Compound  Symmetry  Theory  Net magnetic moment [μB/atom]
NaY2OsO6  P2_1/c, No. 14  r2SCAN  0.0
LaMoB4  Cmmm, No. 65  r²SCAN+rVV10  0.0
NaTlIrF6  P-31c  r2SCAN  0.1
Rb5AgP2  R-3m, No. 166  r2SCAN  0.0
Cr3NiP2  Pmc21  r2SCAN  0.2
TlCrTe2  P-3m1  r²SCAN+rVV10  0.0
NbTe4Br  C2/c, No. 15  r²SCAN+rVV10  0.0
Cs2LiNp3S8  P1, No. 1  r²SCAN+rVV10  0.6